Calculated properties

Q: What does hybrid DFT (HSE06) give for the ($\mathrm{Sc_{Hf}}$–$\mathrm{In_{Hf}}$) defect complex in m-hafnium oxide (remark: the host may rearrange around In_Hf–Sc_Hf(+1))?
A: The total magnetization for charge state q = +1 is 3 Bohr magnetons.